Calculated properties

Within r²SCAN, tetragonal CaVNiAs$_{2}$ [I$\bar{4}$m2] (remark: other calculations of this phase find no net moment) is found to have a total spin moment per formula unit of 1.24 μB.